Calculated properties

| Crystal | Symmetry | System | Theory | Magnetic moment [μB/atom] |
|---|---|---|---|---|
| MnFe<sub>6</sub>Ge<sub>6</sub> | P6/mmm, No. 191 | under uniaxial strain of -2% in the [11-20] direction | r²SCAN | 1.30 |
| MgVO<sub>3</sub> | Pnma, No. 62 | - | r2SCAN+U | 0.00 |
| BaSn2Sb2 | Pnma | - | r2SCAN+rVV10 | 0.00 |
| TiBrCl | Pmn21 | - | r2SCAN+U+rVV10 | 0.00 |
| CaPdF5 | C2/c | - | r²SCAN | 0.00 |
| Cr<sub>4</sub>GaAlC<sub>2</sub> | P-6m2, No. 187 | - | r²SCAN | 0.00 |
| Fe4Co3Rh | P4/mmm | - | r²SCAN | 2.36 |
| RbZnNpTe<sub>3</sub> | Cmcm, No. 63 | - | r2SCAN+rVV10 | 0.67 |
| Cs3MnO4 | I-42m | on the lattice of Cs3ReO4 | r2SCAN0 | 0.25 |
| Pt3Ag4 | R-3m | - | r²SCAN | 0.00 |
| La<sub>2</sub>Ni<sub>3</sub>IrP<sub>4</sub> | P-4m2, No. 115 | - | r²SCAN | 0.13 |
| WCoNi<sub>2</sub>Ge<sub>2</sub> | P4mm, No. 99 | - | r²SCAN | 0.46 |
| S3SrTe | Pna21 | - | r2SCAN+rVV10 | 0.00 |
| Pb<sub>6</sub>Zr<sub>15</sub>N<sub>10</sub> | P-3m1, No. 164 | - | r²SCAN | 0.00 |
| Tl<sub>3</sub>Ce<sub>2</sub>NpS<sub>6</sub> | C2/m, No. 12 | - | r2SCAN+rVV10 | 0.50 |
| MgNiP<sub>2</sub>O<sub>7</sub> | C2, No. 5 | - | r2SCAN+U | 0.00 |